Calculated properties

* C6H5O4N3 (P21/c, no. 14), F_O center: the study of a defect in HSE06 (with r2SCAN+rVV10's lattice and size correction) dopant donor level below the conduction-band bottom, by HSE06 2.09 eV, defect's acceptor level by HSE06, above the valence-band top 2.65 eV, defect's deepest level by HSE06, from the nearer band edge 0.73 eV